Simulation summary

Q: What does DFT-r2SCAN give for AsPSb2Sc4 [P2/m]?
A: The unit cell volume is 178.9 Å³ and the number of atoms in the cell is 8.

Q: What does DFT-PBEsol give for NbO6Pb2Y [C2/m]?
A: The volume of the unit cell is 283.3 Å³ and the number of atoms in the cell is 20.

Task: estimate the DFT-r2SCAN result for RbNa2(O2)2 [P1].
Answer: volume of the unit cell 210.8 Å³, number of formula units Z 2 and volume per atom 15.06 Å³

Q: What does DFT-r2SCAN give for NiPt3 [P4/mmm]?
A: The unit-cell volume (Z = 1) is 57.04 Å³.

Q: What does MACE-MPA-0 (machine-learned potential) give for Be2Cd4S3Se3 [P3m1]?
A: The conventional cell volume is 285.6 Å³ and the number of formula units Z is 1.

Task: estimate the PET-MAD-S 1.6 (machine-learned potential) result for Ge2N4Si [I-42d].
Answer: unit cell volume 297.5 Å³, number of formula units Z 4 and volume per atom 10.62 Å³

Q: What does DFT-r2SCAN give for Os2ScTa [Fm-3m]?
A: The conventional cell volume (16 atoms) is 256.8 Å³.

Task: estimate the r²SCAN+rVV10 result for LiO3P [P6_4].
Answer: unit cell volume (Z = 6) 554.7 Å³ and volume per atom 18.49 Å³

Q: What does DFT-r2SCAN give for InS3YZn [Cmcm]?
A: The cell volume is 588.5 Å³, the number of atoms in the cell is 24 and the volume per atom is 24.52 Å³.

Q: What does r²SCAN+rVV10 give for BS3SeV [C2/m]?
A: The conventional cell volume (Z = 4) is 423.4 Å³.

Q: What does PET-MAD-S 1.6+D3(BJ) (machine-learned potential) give for Cl6IRb [R-3m]?
A: The unit cell volume (hexagonal axes) is 718.9 Å³ and the number of formula units Z is 3.

Task: estimate the r²SCANh result for B1 BrK.
Answer: conventional cell volume 288.7 Å³ and number of atoms in the cell 8

Task: estimate the DFT-PBE result for TiO2-II [Pbcn] (remark: doubtful).
Answer: volume of the unit cell 125.7 Å³ and number of formula units Z 4

Task: estimate the DFT-r2SCAN result for GaInN2 [R3m].
Answer: volume of the conventional unit cell (hexagonal axes) 162.2 Å³, number of atoms in the cell 12 and volume per atom 13.51 Å³

Q: What does HSE06+D3 give for NASICON-type O12P3RbTi2?
A: The volume of the conventional unit cell (hexagonal axes) is 1391 Å³, the number of atoms in the cell is 108 and the volume per atom is 12.88 Å³.

Q: What does DFT-PBE give for LiMoNO [P6_3mc]?
A: The unit cell volume is 75.20 Å³, the number of formula units Z is 2 and the volume per atom is 9.400 Å³.